{"compound": "TaNb₃V₂C₃", "space_group": "P3m1, No. 156", "system": "neutral vanadium-site vacancy (v_V) (site 1 of 2), 36-atom host supercell", "method": "r2SCAN+SOC", "density of states within about 0.4 eV of the Fermi level [states/eV per atom]": 0.493}
{"compound": "Ba₃Ru₂BiO₉", "space_group": "P3̄m1, No. 164", "system": "N atom occupying an O lattice site (N_O) (next to 1 Ru), site fraction 1/18", "method": "OFR2", "density of states within about 0.4 eV of the Fermi level [states/eV per atom]": 0.563}